Simulation summary

At the r²SCAN+U level, NaPu2F9 (Cc) shows a Pu-site μ_spin magnitude (incl. SOC) of 3.42 Bohr magnetons and a net μ_spin (SOC) of 7.69 μB per formula unit. At the r²SCAN level, FePt₂Be intermetallic (P4/mmm, no. 123) shows a Fe-site μ_spin magnitude (incl. SOC) of 3.32 Bohr magnetons, a Pt-site μ_spin magnitude (incl. SOC) of 0.22 Bohr magnetons and a net μ_spin (SOC) of 3.60 μB per formula unit. At the r²SCAN level, PuCoBC (P4/nmm, no. 129) shows a Pu-site μ_spin magnitude (incl. SOC) of 3.61 Bohr magnetons and a net μ_spin (SOC) of 3.92 μB per formula unit. According to r²SCAN, SrCmIO₆ (P3̄1c, no. 163) has a size of the spin moment μ_S per curium atom with spin-orbit interaction included of 6.21 Bohr magnetons. According to r²SCAN+U+rVV10, CoSbO₂I (P2₁/m, no. 11) has a Co-site μ_spin magnitude (incl. SOC) of 2.53 Bohr magnetons. At the r²SCAN level, Cu6MnCm4S10 (P-1) shows a Mn-site μ_spin magnitude (incl. SOC) of 4.30 Bohr magnetons and a size of the spin moment μ_S per curium atom with spin-orbit interaction included of 6.53 Bohr magnetons. At the r²SCAN+rVV10 level, Na2AuTeI6 (P1) shows a Te-site μ_spin magnitude (incl. SOC) of 0.30 Bohr magnetons. According to r²SCAN+U, francium uranium fluoride (FrUF₆) (R3̄, no. 148) has a U-site μ_spin magnitude (incl. SOC) of 0.82 Bohr magnetons and a net μ_spin (SOC) of 0.94 μB per formula unit. At the r²SCAN level, protactinium sulfide (Pa₂S₃) (Pnma, no. 62) shows a Pa-site μ_spin magnitude (incl. SOC) of 0.77 Bohr magnetons. According to r²SCAN, MnPtAl intermetallic (P6₃/mmc, no. 194) has a Mn-site μ_spin magnitude (incl. SOC) of 3.95 Bohr magnetons and a net μ_spin (SOC) of 3.98 μB per formula unit. According to r²SCAN+rVV10, thallium indium protactinium chloride (TlInPaCl₆) (P3̄1c, no. 163) has a Pa-site μ_spin magnitude (incl. SOC) of 0.85 Bohr magnetons and a net μ_spin (SOC) of 0.93 μB per formula unit. According to r²SCAN, Ta₂FePt₉ intermetallic (P4/mmm, no. 123) has a Fe-site μ_spin magnitude (incl. SOC) of 3.44 Bohr magnetons. According to r²SCAN+U, Sr2UPuO6 (P21/c) has a U-site μ_spin magnitude (incl. SOC) of 0.89 Bohr magnetons, a Pu-site μ_spin magnitude (incl. SOC) of 4.18 Bohr magnetons and a net μ_spin (SOC) of 5.79 μB per formula unit. According to r²SCAN+U+rVV10, KMnSbI₆ (P312, no. 149) has a Mn-site μ_spin magnitude (incl. SOC) of 4.62 Bohr magnetons. At the r²SCAN level, Hf₂Co₂Cu intermetallic (Immm, no. 71) shows a Co-site μ_spin magnitude (incl. SOC) of 0.81 Bohr magnetons. At the r²SCAN level, Sc2Rh3Sn (P-3m1) shows a Rh-site μ_spin magnitude (incl. SOC) of 0.11 Bohr magnetons and a net μ_spin (SOC) of 0.29 μB per formula unit.